With DFT-PBE, we obtain for TiVGeSi3 in C2 a volume of the unit cell of 167.3 Å³, a number of atoms in the cell of 12 and a volume per atom of 13.94 Å³.

With MACE-MPA-0 (machine-learned potential), we obtain for Au in Im-3m a unit cell volume of 36.42 Å³ and a number of atoms in the cell of 2.

Calculations on In3GaAl2As6 in P-4m2 with MACE-MPA-0 (machine-learned potential) yield a cell volume (12 atoms) of 317.7 Å³.

With DFT-PBEsol, we obtain for TiMoC in I-4m2 a cell volume V (Z = 4) of 151.7 Å³ and a volume per atom of 12.65 Å³.

Calculations on HfMoO5 in P21/c with r2SCAN+rVV10 yield a conventional cell volume (28 atoms) of 338.5 Å³.

Calculations on B5P2AsSb2 in P1 with DFT-PBEsol yield a unit cell volume (Z = 1) of 141.7 Å³.

With DFT (r2SCAN), we obtain for CuAl4GaO8 in R3m a volume of the unit cell (hexagonal axes, 42 atoms) of 395.8 Å³.

Calculations on spinel dicadmium stannate with MACE-MPA-0 (machine-learned potential) yield a cell volume V of 806.5 Å³ and a number of atoms in the cell of 56.

Calculations on delta-dierbium trisulfide in P2_1/m with OFR2 yield a cell volume V of 675.0 Å³ and a number of atoms in the cell of 30.

With MACE-MPA-0+D3(BJ) (machine-learned potential), we obtain for Li4CuNCl2 in Immm a unit cell volume of 240.4 Å³ and a number of formula units Z of 2.

Calculations on MgZnSc4O8 in F-43m with MACE-MPA-0 (machine-learned potential) yield a cell volume of 686.0 Å³ and a number of formula units Z of 4.

Calculations on CSi3 in P-6m2 with hybrid DFT (HSE06) yield a conventional cell volume of 117.7 Å³, a number of formula units Z of 2 and a volume per atom of 14.71 Å³.